Calculations on a WSi2(110) [I4/mmm]/K3Sb(0001) [P63/mmc] stack with r2SCAN+rVV10 yield a minimum distance across the interface d_min of 2.64 Å and an interfacial dipole energy of 2.65 eV.
Calculations on an Al(100) [Fm-3m]/SrTa4O11(10-12) [P6322] stack with r2SCAN+rVV10 yield a minimum distance across the interface d_min of 1.79 Å.